DFT results

Calculations on La2Ag2Al (Immm) with SevenNet-0 (machine-learned potential) yield a lowest optical phonon frequency at Γ (imaginary shown as negative) of 52.97 1/cm. With GGA-PBEsol, we obtain for Al4SiC4 (P63mc) (+3% uniaxial strain along [1-100]) a lowest optical phonon frequency at Γ (imaginary shown as negative) of 80.16 1/cm. With rVV10, we obtain for MoBr6 (P-31m) (P = 1.5 GPa) a lowest optical phonon frequency at Γ (imaginary shown as negative) of 56.71 1/cm. Calculations on antifluorite Li2Te (Fm-3m) (-1% biaxial strain in the (001) plane) with r2SCAN meta-GGA yield a lowest optical phonon frequency at Γ (imaginary shown as negative) of 256.9 1/cm, a mean clamped-ion dielectric constant of 4.577, a mean long-wavelength refractive index of 2.139 and an extraordinary minus ordinary refractive index of 0.008. Calculations on In3AlN3As (Cm) with PET-OMat-S (machine-learned potential) yield a lowest optical phonon frequency at Γ (imaginary shown as negative) of 86.43 1/cm. With HSE06 hybrid DFT, we obtain for Ti7NbC4 (R3m) a lowest optical phonon frequency at Γ (imaginary shown as negative) of 201.2 1/cm. Calculations on Sc8Zr2ZnHg (I4/mmm) (-2% strain applied along the [110] axis) with PET-OMAD-S (machine-learned potential) yield a lowest optical phonon frequency at Γ (imaginary shown as negative) of 59.73 1/cm. With HSE06 hybrid DFT, we obtain for MgCd2S2Te (P3m1) (P = 6 GPa) a lowest optical phonon frequency at Γ (imaginary shown as negative) of 24.07 1/cm. Calculations on Ba2Ge3Sn (Pmm2) with GGA-PBEsol yield a lowest optical phonon frequency at Γ (imaginary shown as negative) of -28.78 1/cm. Calculations on CsRb2KF4 (Imm2) with r2SCAN meta-GGA yield a lowest optical phonon frequency at Γ (imaginary shown as negative) of -58.06 1/cm, a mean clamped-ion dielectric constant of 2.071 and a mean long-wavelength refractive index of 1.439. Calculations on CuBOSe (Cc) (at 6 GPa) with r2SCAN meta-GGA yield a lowest optical phonon frequency at Γ (imaginary shown as negative) of 50.02 1/cm, a mean clamped-ion dielectric constant of 7.594 and a mean long-wavelength refractive index of 2.756. Calculations on HfMoN2 (Pnnm) with GGA-PBEsol yield a lowest optical phonon frequency at Γ (imaginary shown as negative) of 125.1 1/cm. Calculations on HfMoS3Te (P3m1) (P = 2 GPa) with r2SCAN+D3(BJ) yield a lowest optical phonon frequency at Γ (imaginary shown as negative) of 28.12 1/cm. With MACE-MPA-0 (machine-learned potential), we obtain for VMoF6 (R-3) (+0.75% uniaxial strain along [11-20]) a lowest optical phonon frequency at Γ (imaginary shown as negative) of 110.1 1/cm. With GGA-PBEsol, we obtain for MgHf2Au3 (P4/mmm) (P = 7.5 GPa) a lowest optical phonon frequency at Γ (imaginary shown as negative) of 61.53 1/cm. With HSE06 hybrid DFT, we obtain for ZrCoNiSi2 (I-4m2) (-2% strain applied along the [001] axis) a lowest optical phonon frequency at Γ (imaginary shown as negative) of 166.2 1/cm.